compound  symmetry  case  method  minimum optical phonon frequency ω_min at the Γ point (imaginary modes negative) [1/cm]
Rb2KBr3  P-3m1  -  DFT (PBEsol)  46.93
Zr2CB  Pmma  -  SevenNet-0 (machine-learned potential)  109.6
TiPt2Se5Te  Cm  on the lattice of ZrPt2Se5Te  rVV10  30.68
ZrPtS2Se2  P3m1  -  rVV10  29.09